Computed values

With HSE06, we obtain for BaAsF5 (space group P-1) a calculated least direct gap of 7.10 eV and a calculated band gap with spin-orbit coupling of 6.97 eV.
With HSE06, we obtain for CrF<sub>6</sub>GaIn (space group C2, No. 5) an electronic permittivity of 2.46, a refractive index of 1.57, a birefringence of 0.013, a reflectance below the gap of 0.049 and an electronic polarisability of 11.7 Å³ per formula unit.
Calculations on CuGaSr (space group P6<sub>3</sub>/mmc, No. 194) with PBEsol yield an energy of formation of -0.24 eV per atom.
With r2SCAN, we obtain for Hf4TlInC2 (space group P-6m2) an interband ε2 (0.5 eV) of 18, an interband ε2 (0.75 eV) of 19, an interband ε2 (1 eV) of 24, an interband ε2 (1.25 eV) of 25, an interband ε2 (1.5 eV) of 17 and an interband ε2 (2 eV) of 19.
With r2SCAN, we obtain for Ag<sub>3</sub>Au<sub>2</sub>Pd<sub>2</sub> (space group C2/m, No. 12) a states at the Fermi level of 0.29 per eV per atom.
With r2SCAN, we obtain for Ba<sub>3</sub>Ir<sub>2</sub>MgO<sub>9</sub> (space group P-3m1, No. 164) a log moment slope with log volume of 0.18 and a hydrostatic bulk modulus of 149 GPa.
Calculations on Au<sub>3</sub>NiSc<sub>2</sub> (space group P4mm, No. 99) with r2SCAN yield an electrons per atom (filled shells, Sc 3d) of 1.9, a band centre from the Fermi level (filled shells, Sc 3d) of -2.32 eV, an electrons per atom (filled shells, Ni 3d) of 9.0, a band centre from the Fermi level (filled shells, Ni 3d) of -1.09 eV, an electrons per atom (filled shells, Au 5d) of 9.6 and a band centre from the Fermi level (filled shells, Au 5d) of -4.87 eV.
Calculations on Ca<sub>3</sub>Ge<sub>6</sub>Pd<sub>20</sub> (space group Fm-3m, No. 225) with PBEsol+DMFT at 600 K with a fixed double counting yield a magnetic ions' share of the states at the poorer edge of the gap by DMFT, taken as 0 if there is no gap or a wide band sets it of 0.00 %.